Calculated properties

DFT-r2SCAN run on Ta3W2Mo in Pm, neutral Ta vacancy (next to 4 Mo, 4 Ta and 6 W), 36-atom cell finished: maximum host-atom displacement = 0.146 angstrom
DFT-r2SCAN run on AlBN2 in P-4m2, neutral B interstitial, 32-atom cell finished: maximum host-atom displacement = 0.819 angstrom
DFT-r2SCAN run on Ca2Zn7Al in P-4m2, No. 115, neutral native Ca interstitial (Ca(i)), supercell size: 30 atoms finished: maximum host-atom displacement = 1.821 angstrom